Calculated properties

LDA predicts that InTaF6 (R-3m) has a formation energy of -3.06 eV/atom.
revPBE+D3 predicts that lithium trihydrogen selenite (Li(H<sub>2</sub>SeO<sub>3</sub>)(HSeO<sub>3</sub>)) (Pc, No. 7) has a formation energy of -1.02 eV/atom. Measurements on it find a formation enthalpy of -1371.7 kJ/mol (single crystal, 298.15 K, solution calorimetry).
r2SCAN gives Zn<sub>2</sub>SnSiAs<sub>4</sub> (I-42m, No. 121) a formation energy of -0.26 eV/atom.
r2SCAN gives SrPd<sub>4</sub>As<sub>2</sub> (Cmmm, No. 65) a formation energy of -0.67 eV/atom.